{"formula": "palladium(II) metaarsenate", "sg": "P-31m", "xc": "r2SCAN", "net magnetization [μ_B/atom]": 0.00}